With PBEsol, we obtain for Ga1 O3 Si1 (space group P-31m) a min. optical phonon freq. at Γ (imag. as negative) of 128.7 cm^-1. With DD-r²SCANH, we obtain for a neutral S vacancy (next to 1 Al, 1 Ga and 1 In) in InGa2AlS6 (indium gallium aluminum sulfide) (space group C2/c) (simulation box of 40 atoms) a theoretical largest energy gap near the Fermi level of 2.295 eV and a theoretical ε(lowest unoccupied) − ε(highest occupied) of 2.295 eV. With r²SCAN with HSE06 band edges, we obtain for F on the S site in Ga2 S1 Si1 (space group I-42d) (Δμ at the growth limit of lowest defect ΔH_f) a defect formation enthalpy with the Fermi energy at midgap of 1.90 eV. Calculations on Br2 Cd2 Cl5 Cs3 (space group I4/mmm) with r²SCAN+rVV10 yield an ab-plane effective electron mass of 0.36 m₀ and a c-axis electron effective mass of 0.86 m₀.